Mg2CdO3 in Cc, positive charge carriers (holes) | HSE06 + spin-orbit coupling | Seebeck coefficient at 600 K and a carrier concentration of 1e+18 cm⁻³ 803 uV/K | Seebeck coefficient at 600 K and a carrier concentration of 1e+19 cm⁻³ 605 uV/K | Seebeck coefficient at 600 K and a carrier concentration of 1e+20 cm⁻³ 407 uV/K | Seebeck coefficient at 600 K and a carrier concentration of 1e+21 cm⁻³ 211 uV/K
LiN3·H2O in P63/mcm, n-type carriers | r2SCAN + spin-orbit coupling | Seebeck coefficient at 600 K and a carrier concentration of 1e+18 cm⁻³ -654 uV/K | Seebeck coefficient at 600 K and a carrier concentration of 1e+19 cm⁻³ -456 uV/K | Seebeck coefficient at 600 K and a carrier concentration of 1e+20 cm⁻³ -261 uV/K | Seebeck coefficient at 600 K and a carrier concentration of 1e+21 cm⁻³ -90 uV/K
Ca(PF6)F in P-1, n-type carriers | HSE06 + spin-orbit coupling | Seebeck coefficient at 600 K and a carrier concentration of 1e+18 cm⁻³ -524 uV/K | Seebeck coefficient at 600 K and a carrier concentration of 1e+19 cm⁻³ -328 uV/K | Seebeck coefficient at 600 K and a carrier concentration of 1e+20 cm⁻³ -147 uV/K
BaSn in Cmcm, n-type carriers | HSE06 + spin-orbit coupling | Seebeck coefficient at 600 K and a carrier concentration of 1e+18 cm⁻³ -6 uV/K | Seebeck coefficient at 600 K and a carrier concentration of 1e+19 cm⁻³ -6 uV/K | Seebeck coefficient at 600 K and a carrier concentration of 1e+20 cm⁻³ -8 uV/K | Seebeck coefficient at 600 K and a carrier concentration of 1e+21 cm⁻³ -33 uV/K
Cs2NaGaF6 in R-3m, holes | r2SCAN + spin-orbit coupling (remark: The holes are so heavy that they may hop rather than move in bands, which the calculation assumes) | Seebeck coefficient at 600 K and a carrier concentration of 1e+18 cm⁻³ 901 uV/K | Seebeck coefficient at 600 K and a carrier concentration of 1e+19 cm⁻³ 702 uV/K | Seebeck coefficient at 600 K and a carrier concentration of 1e+20 cm⁻³ 504 uV/K | Seebeck coefficient at 600 K and a carrier concentration of 1e+21 cm⁻³ 308 uV/K
Ba3ZnON2 in P4/mmm, positive charge carriers (holes) | r2SCAN + spin-orbit coupling (remark: The undoped crystal's own electrons and holes change the coefficient by 10 μV/K or more up to 10¹⁸ per cm³ at 600 K and up to 10¹⁹ at 900 K, and the second set's often at heavier doping and lower temperature too. Those values, of which some even have their sign reversed, hang on the gap, and on giving electrons and holes the same relaxation time. r2SCAN usually makes a gap too narrow. HSE06 gives these bands a gap of 1.21 eV) | Seebeck coefficient at 600 K and a carrier concentration of 1e+18 cm⁻³ 490 uV/K | Seebeck coefficient at 600 K and a carrier concentration of 1e+19 cm⁻³ 504 uV/K | Seebeck coefficient at 600 K and a carrier concentration of 1e+20 cm⁻³ 318 uV/K | Seebeck coefficient at 600 K and a carrier concentration of 1e+21 cm⁻³ 161 uV/K
PdSO3 in P21/m, n-type carriers | HSE06 + spin-orbit coupling | Seebeck coefficient at 600 K and a carrier concentration of 1e+18 cm⁻³ -607 uV/K | Seebeck coefficient at 600 K and a carrier concentration of 1e+19 cm⁻³ -409 uV/K | Seebeck coefficient at 600 K and a carrier concentration of 1e+20 cm⁻³ -213 uV/K | Seebeck coefficient at 600 K and a carrier concentration of 1e+21 cm⁻³ -62 uV/K
Bi10Mo3O24 in C2, holes | HSE06 + spin-orbit coupling (remark: The holes are so heavy that they may hop rather than move in bands, which the calculation assumes) | Seebeck coefficient at 600 K and a carrier concentration of 1e+18 cm⁻³ 789 uV/K | Seebeck coefficient at 600 K and a carrier concentration of 1e+19 cm⁻³ 591 uV/K | Seebeck coefficient at 600 K and a carrier concentration of 1e+20 cm⁻³ 392 uV/K | Seebeck coefficient at 600 K and a carrier concentration of 1e+21 cm⁻³ 195 uV/K
BiZnO2F in P4mm, n-type carriers | HSE06 + spin-orbit coupling | Seebeck coefficient at 600 K and a carrier concentration of 1e+18 cm⁻³ -489 uV/K | Seebeck coefficient at 600 K and a carrier concentration of 1e+19 cm⁻³ -292 uV/K | Seebeck coefficient at 600 K and a carrier concentration of 1e+20 cm⁻³ -114 uV/K
Sr3YRhO6 in R-3c, n-type carriers | r2SCAN + spin-orbit coupling (remark: The electrons are so heavy that they may hop rather than move in bands, which the calculation assumes) | Seebeck coefficient at 600 K and a carrier concentration of 1e+18 cm⁻³ -845 uV/K | Seebeck coefficient at 600 K and a carrier concentration of 1e+19 cm⁻³ -647 uV/K | Seebeck coefficient at 600 K and a carrier concentration of 1e+20 cm⁻³ -448 uV/K | Seebeck coefficient at 600 K and a carrier concentration of 1e+21 cm⁻³ -251 uV/K
NaLi5Sn4 in R3m, n-type carriers | r2SCAN + spin-orbit coupling (remark: The undoped crystal's own electrons and holes change the coefficient by 10 μV/K or more up to 10²¹ per cm³ at 300 K, up to 10²¹ at 600 K and up to 10²¹ at 900 K, and the second set's often at heavier doping and lower temperature too. Those values hang on the overlap, and on giving electrons and holes the same relaxation time. r2SCAN can close a real gap. HSE06 gives these bands no gap) | Seebeck coefficient at 600 K and a carrier concentration of 1e+18 cm⁻³ -20 uV/K | Seebeck coefficient at 600 K and a carrier concentration of 1e+19 cm⁻³ -20 uV/K | Seebeck coefficient at 600 K and a carrier concentration of 1e+20 cm⁻³ -20 uV/K | Seebeck coefficient at 600 K and a carrier concentration of 1e+21 cm⁻³ -19 uV/K
CrP2 in C2/m, n-type carriers | HSE06 + spin-orbit coupling | Seebeck coefficient at 600 K and a carrier concentration of 1e+18 cm⁻³ 25 uV/K | Seebeck coefficient at 600 K and a carrier concentration of 1e+19 cm⁻³ 25 uV/K | Seebeck coefficient at 600 K and a carrier concentration of 1e+20 cm⁻³ 25 uV/K | Seebeck coefficient at 600 K and a carrier concentration of 1e+21 cm⁻³ 8 uV/K
Sb2SeS2 in C2/m, n-type carriers | r2SCAN + spin-orbit coupling (remark: The undoped crystal's own electrons and holes change the coefficient by 10 μV/K or more up to 10¹⁸ per cm³ at 900 K, and the second set's often at heavier doping and lower temperature too. Those values hang on the gap, and on giving electrons and holes the same relaxation time. r2SCAN usually makes a gap too narrow. HSE06 gives these bands a gap of 1.36 eV) | Seebeck coefficient at 600 K and a carrier concentration of 1e+18 cm⁻³ -582 uV/K | Seebeck coefficient at 600 K and a carrier concentration of 1e+19 cm⁻³ -384 uV/K | Seebeck coefficient at 600 K and a carrier concentration of 1e+20 cm⁻³ -196 uV/K | Seebeck coefficient at 600 K and a carrier concentration of 1e+21 cm⁻³ -41 uV/K
CdIn4As4Se in R3m, holes | HSE06 + spin-orbit coupling | Seebeck coefficient at 600 K and a carrier concentration of 1e+18 cm⁻³ 314 uV/K | Seebeck coefficient at 600 K and a carrier concentration of 1e+19 cm⁻³ 279 uV/K | Seebeck coefficient at 600 K and a carrier concentration of 1e+20 cm⁻³ 134 uV/K | Seebeck coefficient at 600 K and a carrier concentration of 1e+21 cm⁻³ 66 uV/K
In2MoO6 in P42/mnm, holes | HSE06 + spin-orbit coupling | Seebeck coefficient at 600 K and a carrier concentration of 1e+18 cm⁻³ 681 uV/K | Seebeck coefficient at 600 K and a carrier concentration of 1e+19 cm⁻³ 483 uV/K | Seebeck coefficient at 600 K and a carrier concentration of 1e+20 cm⁻³ 289 uV/K | Seebeck coefficient at 600 K and a carrier concentration of 1e+21 cm⁻³ 130 uV/K
Li2AlO(BO3) in P21/c, positive charge carriers (holes) | HSE06 + spin-orbit coupling (remark: The holes are so heavy that they may hop rather than move in bands, which the calculation assumes) | Seebeck coefficient at 600 K and a carrier concentration of 1e+18 cm⁻³ 820 uV/K | Seebeck coefficient at 600 K and a carrier concentration of 1e+19 cm⁻³ 622 uV/K | Seebeck coefficient at 600 K and a carrier concentration of 1e+20 cm⁻³ 423 uV/K | Seebeck coefficient at 600 K and a carrier concentration of 1e+21 cm⁻³ 222 uV/K
CdGaSbS in R3m, positive charge carriers (holes) | HSE06 + spin-orbit coupling | Seebeck coefficient at 600 K and a carrier concentration of 1e+18 cm⁻³ 443 uV/K | Seebeck coefficient at 600 K and a carrier concentration of 1e+19 cm⁻³ 254 uV/K | Seebeck coefficient at 600 K and a carrier concentration of 1e+20 cm⁻³ 106 uV/K
Ca2(SO3)(SO4) in P-1, electrons | HSE06 + spin-orbit coupling | Seebeck coefficient at 600 K and a carrier concentration of 1e+18 cm⁻³ -723 uV/K | Seebeck coefficient at 600 K and a carrier concentration of 1e+19 cm⁻³ -525 uV/K | Seebeck coefficient at 600 K and a carrier concentration of 1e+20 cm⁻³ -328 uV/K | Seebeck coefficient at 600 K and a carrier concentration of 1e+21 cm⁻³ -137 uV/K
Ba2TiOF6 in Cc, positive charge carriers (holes) | HSE06 + spin-orbit coupling | Seebeck coefficient at 600 K and a carrier concentration of 1e+18 cm⁻³ 753 uV/K | Seebeck coefficient at 600 K and a carrier concentration of 1e+19 cm⁻³ 555 uV/K | Seebeck coefficient at 600 K and a carrier concentration of 1e+20 cm⁻³ 356 uV/K | Seebeck coefficient at 600 K and a carrier concentration of 1e+21 cm⁻³ 158 uV/K
YScO3 in R-3, holes | HSE06 + spin-orbit coupling | Seebeck coefficient at 600 K and a carrier concentration of 1e+18 cm⁻³ 870 uV/K | Seebeck coefficient at 600 K and a carrier concentration of 1e+19 cm⁻³ 672 uV/K | Seebeck coefficient at 600 K and a carrier concentration of 1e+20 cm⁻³ 473 uV/K | Seebeck coefficient at 600 K and a carrier concentration of 1e+21 cm⁻³ 275 uV/K
ZnScGaO4 in R3m, holes | r2SCAN + spin-orbit coupling | Seebeck coefficient at 600 K and a carrier concentration of 1e+18 cm⁻³ 746 uV/K | Seebeck coefficient at 600 K and a carrier concentration of 1e+19 cm⁻³ 548 uV/K | Seebeck coefficient at 600 K and a carrier concentration of 1e+20 cm⁻³ 350 uV/K | Seebeck coefficient at 600 K and a carrier concentration of 1e+21 cm⁻³ 159 uV/K
AgOCN in P21/m, holes | HSE06 + spin-orbit coupling | Seebeck coefficient at 600 K and a carrier concentration of 1e+18 cm⁻³ 723 uV/K | Seebeck coefficient at 600 K and a carrier concentration of 1e+19 cm⁻³ 525 uV/K | Seebeck coefficient at 600 K and a carrier concentration of 1e+20 cm⁻³ 328 uV/K | Seebeck coefficient at 600 K and a carrier concentration of 1e+21 cm⁻³ 143 uV/K
UO2(SeO3) in P21/m, electrons | HSE06 + spin-orbit coupling (remark: The electrons are so heavy that they may hop rather than move in bands, which the calculation assumes) | Seebeck coefficient at 600 K and a carrier concentration of 1e+18 cm⁻³ -838 uV/K | Seebeck coefficient at 600 K and a carrier concentration of 1e+19 cm⁻³ -640 uV/K | Seebeck coefficient at 600 K and a carrier concentration of 1e+20 cm⁻³ -441 uV/K | Seebeck coefficient at 600 K and a carrier concentration of 1e+21 cm⁻³ -242 uV/K
β-Zn2V2O7 in C2/m, electrons | HSE06 + spin-orbit coupling | Seebeck coefficient at 600 K and a carrier concentration of 1e+18 cm⁻³ -772 uV/K | Seebeck coefficient at 600 K and a carrier concentration of 1e+19 cm⁻³ -574 uV/K | Seebeck coefficient at 600 K and a carrier concentration of 1e+20 cm⁻³ -379 uV/K | Seebeck coefficient at 600 K and a carrier concentration of 1e+21 cm⁻³ -198 uV/K